Computed values

YMg$_{2}$Si$_{2}$ in P4/mmm was studied in r2SCAN, where its Y 4d contribution to N(E$_{F}$) in states per eV per Y atom equals 0.57 and its Si 3p contribution to N(E$_{F}$) in states per eV per Si atom equals 0.33.

Within r2SCAN, SrScMgPt$_{2}$ in I$\bar{4}$m2 is found to have a width of the hyperbolic region of 0.00 eV and an average interband contribution to Im(ε) in the 800–2500 nm range of 25.